Simulation summary

trigonal NaZnGa3As2Se2 (P3m1, trigonal) by DFT-r2SCAN -> theoretical density 4.85 g/cm^3, decomposition energy (negative if stable) 24 meV per atom, cohesive energy (E_coh) 3.10 eV/atom